{"formula": "Hf4PdHg", "sg": "P4/mmm, No. 123", "xc": "TM", "cell volume (6 atoms) [Å³]": 120.0, "volume per atom [Å³]": 20.01}
{"formula": "TaRuCu4", "sg": "F-43m, No. 216", "xc": "r2SCAN", "cell volume (24 atoms) [Å³]": 300.9}
{"formula": "LiNi3O4", "sg": "Cmmm", "xc": "r2SCAN+U", "conventional cell volume (Z = 2) [Å³]": 141.0}
{"formula": "Sb2SSe2", "sg": "C2/m, No. 12", "xc": "r2SCAN+D3(BJ)", "conventional cell volume (Z = 2) [Å³]": 260.4, "volume per atom [Å³]": 26.04}
{"formula": "Ca4SeS2Te", "sg": "Pmmm, No. 47", "xc": "PET-MAD-S 1.6 (machine-learned potential)", "conventional cell volume [Å³]": 210.2, "number of formula units Z": 1, "volume per atom [Å³]": 26.27}
{"formula": "Pt2AuIn", "sg": "P4/mmm, No. 123", "xc": "LDA", "volume of the conventional unit cell (4 atoms) [Å³]": 64.66}
{"formula": "AlSF", "sg": "P42/mmc, No. 131", "xc": "r2SCAN", "volume of the unit cell (6 atoms) [Å³]": 84.48, "volume per atom [Å³]": 14.08}
{"formula": "Fe2SSe", "sg": "P4/nmm", "xc": "rev-vdW-DF2", "remark": "doubtful", "unit-cell volume [Å³]": 135.7, "number of formula units Z": 2, "volume per atom [Å³]": 16.96}